Computed values

Calculations on Y2CoIrGa4 in Amm2 with r²SCAN yield a plasma frequency of 2.53 eV, a rms Fermi velocity of 2.51 ×10⁵ m/s, a resistivity times mean free path of 21.4 ×10⁻¹⁶ Ω m², a lowest plasma frequency of 2.25 eV, a highest plasma frequency of 2.79 eV and a resistivity times mean free path along best axis of 19.3 ×10⁻¹⁶ Ω m². With r²SCAN, we obtain for Sr3GaAlSn2 in Imm2 a plasma frequency of 2.35 eV, a rms Fermi velocity of 4.85 ×10⁵ m/s, a resistivity times mean free path of 45.6 ×10⁻¹⁶ Ω m², a lowest plasma frequency of 1.04 eV, a highest plasma frequency of 2.88 eV and a resistivity times mean free path along best axis of 28.6 ×10⁻¹⁶ Ω m². With r²SCAN, we obtain for Ca3Ga2Ge2 in C2/m a plasma frequency of 3.13 eV, a rms Fermi velocity of 5.59 ×10⁵ m/s, a resistivity times mean free path of 28.9 ×10⁻¹⁶ Ω m², a lowest plasma frequency of 2.11 eV, a highest plasma frequency of 4.11 eV and a resistivity times mean free path along best axis of 18.0 ×10⁻¹⁶ Ω m². Calculations on Nb2V5W4 in P-1 with r²SCAN yield a plasma frequency of 5.44 eV, a rms Fermi velocity of 4.14 ×10⁵ m/s, a resistivity times mean free path of 7.83 ×10⁻¹⁶ Ω m², a lowest plasma frequency of 5.00 eV, a highest plasma frequency of 5.82 eV and a resistivity times mean free path along best axis of 6.64 ×10⁻¹⁶ Ω m². With r²SCAN, we obtain for BaNiIn4 in Cmcm a plasma frequency of 4.52 eV, a rms Fermi velocity of 7.30 ×10⁵ m/s, a resistivity times mean free path of 18.5 ×10⁻¹⁶ Ω m², a lowest plasma frequency of 3.46 eV, a highest plasma frequency of 5.66 eV and a resistivity times mean free path along best axis of 12.0 ×10⁻¹⁶ Ω m². With r²SCAN, we obtain for La3Pt2Cu2Ge4 in Immm a plasma frequency of 3.16 eV, a rms Fermi velocity of 3.52 ×10⁵ m/s, a resistivity times mean free path of 19.1 ×10⁻¹⁶ Ω m², a lowest plasma frequency of 2.79 eV, a highest plasma frequency of 3.39 eV and a resistivity times mean free path along best axis of 16.7 ×10⁻¹⁶ Ω m². With r²SCAN, we obtain for FeIr2Al8 in Immm a plasma frequency of 2.95 eV, a rms Fermi velocity of 5.39 ×10⁵ m/s, a resistivity times mean free path of 32.7 ×10⁻¹⁶ Ω m², a lowest plasma frequency of 2.28 eV, a highest plasma frequency of 3.90 eV and a resistivity times mean free path along best axis of 20.0 ×10⁻¹⁶ Ω m². With r²SCAN, we obtain for LaAl2C2 in P-3m1 a plasma frequency of 4.53 eV, a rms Fermi velocity of 7.06 ×10⁵ m/s, a resistivity times mean free path of 17.2 ×10⁻¹⁶ Ω m², a lowest plasma frequency of 1.28 eV, a highest plasma frequency of 5.47 eV and a resistivity times mean free path along best axis of 11.9 ×10⁻¹⁶ Ω m².